Ba2(OH)2ICl [P3m1, no. 156] / r²SCAN / volume 24.3 Å³/atom
Sc3Ir2Zn [Cmmm, no. 65] / r²SCAN / electron occupation of the 3d subshell per scandium atom 2.0 / mean energy of the filled scandium 3d states measured from the Fermi level -2.41 eV / electron occupation of the 5d subshell per iridium atom 8.1 / mean energy of the filled iridium 5d states measured from the Fermi level -2.87 eV / electron occupation of the 3d subshell per zinc atom 9.9 / mean energy of the filled zinc 3d states measured from the Fermi level -7.41 eV